DFT results

r²SCAN gives TaMoRu2Ni2Si6 (Cm) (+2% uniaxial strain parallel to [001]) an electronic density of states near the Fermi level (within about 0.4 eV) of 0.366 states/eV per atom, a strain energy of 1.684 meV per atom and a stress along the uniaxial loading direction (positive for tension) of 1.772 GPa.
r²SCAN predicts that SrAgRhF6 (P312) has a K0 of 60 GPa.
r2SCAN+U predicts that KMnCl3 (potassium manganese chloride) (Pnma) has a K0 of 34 GPa.
r²SCAN predicts that Rh2ZnIn (P4/mmm) (-1% biaxial strain parallel to (110)) has an electronic density of states near the Fermi level (within about 0.2 eV) of 0.307 states/eV per atom, an average Fermi velocity of 6.447 10⁵ m/s, a strain energy of 3.214 meV per atom and an average in-plane stress (σxx + σyy)/2 (tensile > 0) of -3.552 GPa.
r2SCAN+U gives Cu3TcO4 (P-43m) an E_f of -0.89 eV per atom.
SOGGA11 gives TiTaMoCo (Imm2) a volume of 15.5 Å³ per atom.
r²SCAN gives GaAlAsP (R3m) a powder SHG coefficient of 35.4 pm/V, a largest second-harmonic generation d coefficient for all-parallel polarisations of 51.7 pm/V and a nonlinear optical Miller delta δM of 0.070 pm/V.
r2SCAN+rVV10 predicts that P6_3/mmc Ru (10-11)/C2/c Y2SiO5 (11-1), coincidence cell 2 (remark: this method failed a lab check: work of separation) has a work of separation (WoS) of 1.36 J/m2.
AM05 predicts that Nb3Ru (Fm-3m) has a lowest q = 0 optical phonon frequency ν_opt (minus sign if imaginary) of 196.3 cm-1.
r2SCAN+rVV10 gives Fd-3m ZnGa2O4 (100)/P4mm BaTiO3 (100) a d_min (film–substrate) of 1.85 Å and an interface dipole (ID) of -0.127 eV.
r²SCAN gives NaBa2Fe2N3 (C2/c) an average electron effective mass of 2.10 mₑ.
r2SCAN shifted to the HSE06 gap predicts that NaCaAlSi2O7 (Cmm2) has an absorption threshold for vertical transitions at α = 1 μm⁻¹ of 6.94 eV, a computed absorption onset relative to the band gap of 0.48 eV, an absorption threshold for vertical transitions at α = 10 μm⁻¹ of 7.93 eV, a direct contribution to the absorption coefficient at 589 nm of 0.00 per μm and a maximum theoretical PV efficiency for a 0.5-micrometer-thick absorber (direct absorption only) of 0.0 %.
r2SCAN+DMFT at 600 K with J = 0.84 eV and a fixed double counting predicts that Ta12CrAl5C6 (P-62m) (j: 0.84, double counting: fixed, bands: r2scan, kelvin: 600) has a magnetic-ion contribution to the states at the poorer edge of the DMFT gap (0 if there is no gap or a wide band sets it) of 0.00 %.
r2SCAN+rVV10 gives NaIrCl6 (C2/c) a largest local spin moment inside an integration sphere of 0.78 μB and an energy change from the most favourable altermagnetic order to the most favourable competing order of -25 meV per magnetic atom.
r²SCAN predicts that BaZnOSe (Cmcm) has a Ba-site Vzz of 6.17 ×10²¹ V/m², a η of the EFG at Ba of 0.84, a Ba quadrupolar coupling constant CQ (absolute value) of 35.2 MHz, a highest NQR transition frequency for Ba of 19.6 MHz, a Zn-site Vzz of -1.44 ×10²¹ V/m² and a η of the EFG at Zn of 0.96.
r²SCAN gives La2MgO4 (Cmce) a c-axis electron effective mass of 0.70 mₑ, a me* along a of 0.95 mₑ and an electron effective mass along b of 2.0 mₑ.
r2SCAN+rVV10 with HSE06 band edges predicts that Bi on In's site in BiInTeS2 (P21/m) (in the growth that favours it most) (remark: further charges may be stable) has a formation energy at the VBM for charge state +2 of -0.83 eV, a formation energy at the VBM for charge state +1 of 0.07 eV and a formation energy at the VBM for charge state 0 of 0.44 eV.
r²SCAN predicts that Hf(P2S6)2 (I41/a) (at 300 K) has a lattice thermal conductivity κL of an individual 100 nm crystallite along the a axis of 0.46 W/(m·K), a b-axis lattice thermal conductivity of a single 100 nm grain of 0.46 W/(m·K) and a lattice contribution to the thermal conductivity along c within one grain of size 100 nm of 0.79 W/(m·K).
r²SCAN predicts that the (10-11) surface of Y3Ru4Al12 (P6_3/mmc) (outermost layer Al (out of 4 Al), subsurface 2 Al, Al, YAl, 2 Al, 4 Ru, 2 Al, YAl, Al, 2 Al, 4 Al and Al) has a WF of 4.20 eV.
LDA (VWN) predicts that Fe6GaCd (P4/mmm) has an electronic density of states near the Fermi level (within about 0.2 eV) of 0.743 states/eV per atom, a spin polarisation in the vicinity of the Fermi level of -48.45 % and a maximum site-projected spin moment of 2.524 μB.
r2SCAN+rVV10 predicts that C14H14B2N2O12Pt (P-1) has a computed minimum vertical gap between the valence and conduction bands of 1.94 eV and a bandgap calculated with spin–orbit coupling (SOC) of 1.69 eV.
r2SCAN+rVV10 predicts that R-3 CaSnO3 (10-14)/P4_2/mnm SnO2 (100), coincidence cell 2 has a work of separation (WoS) of 1.74 J/m2, a d_min (film–substrate) of 2.05 Å and an interface dipole (ID) of -1.03 eV.
r2SCAN+D4 predicts that the neutral Cl vacancy in RbLiTeCl6 (P312) (periodic cell with 27 atoms) has a net magnetic moment of the simulation cell (spin only) of 1 μB and a maximum site-projected spin moment of 0.374 μB.
r2SCAN+rVV10 with HSE06 band edges predicts that the F-43m ZnS (110)/P-3m1 Tm2O2S (01-11) interface (remark: 4f levels left out) has a valence band offset ΔEv (positive if lower in Tm2O2S) of 0.449 eV and a conduction band offset ΔEc (positive if lower in Tm2O2S) of -0.279 eV.